At the r²SCAN level, monoclinic AgRh₃Ni₃Pt₂ [#8] shows a net magnetic moment μ of 0.75 μB/atom. At the r²SCAN level, tetragonal Sc₂Ru₃Sn₂ [#139] shows a net magnetic moment μ of 0.00 μB/atom. According to r2SCAN+U, rhombohedral GaCrV₂O₆ [#146] has a net magnetic moment μ of 0.10 μB/atom. At the r2SCAN+U level, orthorhombic NiSO₄ (nickel sulphate) [#31] shows a net magnetic moment μ of 0.00 μB/atom. According to r2SCAN+rVV10, BaAg2O2 [I41/amd] has a net magnetic moment μ of 0.00 μB/atom. At the r²SCAN level, trigonal Ba₆Rh₂Ag [#162] (remark: the magnetic order is undecided) shows a net magnetic moment μ of 0.04 μB/atom. According to r²SCAN, monoclinic InSbO₄ (indium antimonate) [#14] has a net magnetic moment μ of 0.00 μB/atom. According to r2SCAN+rVV10, hexagonal BaTaSe₃ [#194] has a net magnetic moment μ of 0.00 μB/atom. At the r²SCAN level, monoclinic CaNb₃O₈ [#8] shows a net magnetic moment μ of 0.08 μB/atom. According to HSE06+D3, trigonal Sn₂₅Sb₂S₅₁ [#143] has a net magnetic moment μ of 0.00 μB/atom. According to r²SCAN, orthorhombic Mo₃Cr₃Ga₂ [#25] has a net magnetic moment μ of 0.09 μB/atom. According to r²SCAN, orthorhombic Cr₂ZrTaO₈ [#65] has a net magnetic moment μ of 0.42 μB/atom. According to r²SCAN, orthorhombic NbCoNiRu [#47] has a net magnetic moment μ of 0.38 μB/atom. According to MS0, the (11-20) surface of Ce2O2S [P-3m1] (3.9 Å film) has a net magnetic moment μ of 0.40 μB/atom. At the r2SCAN+rVV10 level, CaHgO2 [R-3m] shows a net magnetic moment μ of 0.00 μB/atom. According to r2SCAN+rVV10, orthorhombic Rb₃Li₂I₅ [#44] has a net magnetic moment μ of 0.00 μB/atom. At the r²SCAN level, cubic ScCoPdGa [#216] shows a net magnetic moment μ of 0.00 μB/atom. According to r²SCAN, monoclinic CrTiVS₄ [#8] has a net magnetic moment μ of 0.00 μB/atom. At the r2SCAN+rVV10 level, tetragonal Cs₂TcIBr₅ [#107] shows a net magnetic moment μ of 0.00 μB/atom. According to r²SCAN, hexagonal Zr₆MnTe₂ [#189] has a net magnetic moment μ of 0.26 μB/atom. According to r²SCAN, HfTiAuIn [P4mm] has a net magnetic moment μ of 0.23 μB/atom. At the r²SCAN level, monoclinic Ac₂HgPuO₈ [#10] shows a net magnetic moment μ of 0.00 μB/atom. According to r2SCAN+rVV10, triclinic Cs₄K₄CrO₅(N₃)₃F [#1] has a net magnetic moment μ of 0.00 μB/atom. According to r²SCAN, Sc4Mg5Zr [P4/mmm] has a net magnetic moment μ of 0.00 μB/atom.